r2SCAN+D3(BJ) run on CsK2P (Fm-3m) finished: theoretical E_gap = 1.84 eV
HSE06 run on Y3Ag4Al2 (C2/m) finished: theoretical E_gap = 0.00 eV
HSE06 run on K2USe3 (C2/m) finished: theoretical E_gap = 2.18 eV
r2SCAN+rVV10 run on C12H12Cl2CuN4O10 (P-1) finished: theoretical E_gap = 2.04 eV
r2SCAN+D3(BJ) run on In4NPAs2 (P3m1) finished: theoretical E_gap = 0.00 eV
HSE06 run on MgCoO3 (Pnma) finished: theoretical E_gap = 1.27 eV
HSE06 run on Sc3InS6 (R3) finished: theoretical E_gap = 2.40 eV
HSE06 run on Ba3CeMn2O9 (P-3m1) finished: theoretical E_gap = 2.98 eV
HSE06 run on Bi2Fe4O9 (Pbam) finished: theoretical E_gap = 3.60 eV [expt.: band gap = 2.1 eV (approximate value)]
r2SCAN run on CuMg(SO4)F (P-1) finished: theoretical E_gap = 2.52 eV
r2SCAN+rVV10 run on KP15 (P-1) finished: theoretical E_gap = 1.47 eV [expt.: band gap = 1.8 eV (single crystal, photoluminescence band peak)]
HSE06 run on Rb2Tl2PbBr6 (C2/m) finished: theoretical E_gap = 3.68 eV
PBEsol run on Li2MnCl4 (I-42m), 120-degree spiral spin configuration finished: theoretical E_gap = 2.75 eV
TPSSh run on K2CoF2Br2 (C2/m), (001) in-plane biaxial strain of +2% finished: theoretical E_gap = 3.17 eV
r2SCAN run on Nb3Fe8Cu (R3m) finished: theoretical E_gap = 0.00 eV
HSE06 run on Ba3Sn2 (P4_32_12) finished: theoretical E_gap = 0.75 eV